Calculated properties

1. Cu2TiTe3 [C2/m]: DFT (r2SCAN) formation energy from the elements -0.49 eV/atom
2. Zr2SnPtSe8 [P3m1], neutral Se vacancy defect (Vac_Se) (site 1 of 8), 36-atom host supercell, chemical potentials taken from the elemental phases: rev-vdW-DF2 (remark: doubtful: it includes the strain energy of another functional's geometry) E_form 3.14 eV